Computed values

Crystal & Space group & Theory & Remark & Result \\
\hline
Hf8B3Te6 & R-3m & r2SCAN+rVV10 & - & unit cell volume (hexagonal axes, 51 atoms) 1061 Å³ \\
SrSnHfTiO6 & F-43m & PBEsol & - & unit cell volume 509.9 Å³; number of formula units Z 4 \\
LaFeNi4 & P63/mmc & r2SCAN & - & unit cell volume (12 atoms) 172.8 Å³; volume per atom 14.40 Å³ \\
Au5 Mg2 P2 & P4/mmm & r2SCAN+rVV10 & - & unit cell volume 158.0 Å³; number of atoms in the cell 9 \\
UAu2Al2 & Cmme & PBEsol & not the ground state & unit cell volume 381.5 Å³; number of atoms in the cell 20 \\
V6C5 & P3112 & r2SCAN & - & unit cell volume (Z = 3) 320.1 Å³ \\
ST12 Si & - & r2SCAN & - & unit cell volume 221.1 Å³; number of atoms in the cell 12 \\
K3 Na1 S8 U3 & R$\bar{3}$m & r2SCAN+rVV10 & - & unit cell volume (hexagonal axes, Z = 3) 1231 Å³ \\
O5 Sc2 Si1 & C2/c & HSE06 & - & unit cell volume (96 atoms) 1156 Å³; volume per atom 12.04 Å³ \\
L12-ordered FeAu$_3$ & - & EAM (force field) & not the ground state & unit cell volume (4 atoms) 62.02 Å³ \\
As2 Cd1 & Pna2$_1$ & PBEsol & - & unit cell volume (12 atoms) 324.3 Å³ \\
Al1 As1 Ge1 O6 & P312 & r2SCAN+rVV10 & - & unit cell volume 81.09 Å³; number of atoms in the cell 9; volume per atom 9.010 Å³ \\